Calculated properties

Ca3IrSi [Pmc2_1] by PBE -> unit-cell volume 257.1 Å³, number of atoms in the cell 10
K2LiAs3Te3O18 [P3] by r²SCAN+rVV10 -> unit-cell volume 379.1 Å³, number of formula units Z 1
Sr3Ag2Zn4Ge6 [I4/mmm] by r2SCAN -> unit-cell volume (30 atoms) 620.4 Å³
Hf3CdB4 [R-3m] by r2SCAN -> unit-cell volume (hexagonal axes, Z = 3) 307.2 Å³
LiCo3C [Pm-3m] by PBE -> unit-cell volume (Z = 1) 51.32 Å³
Cd3Pb3S2Se4 [P3m1] by PBEsol -> unit-cell volume 377.4 Å³, number of atoms in the cell 12
CsRbCuAuCl6 [I-4m2] by HSE06 -> unit-cell volume 591.7 Å³, number of atoms in the cell 20
CoIrNi2Si8 [R-3m] by r2SCAN -> unit-cell volume (hexagonal axes) 482.0 Å³, number of atoms in the cell 36, volume per atom 13.39 Å³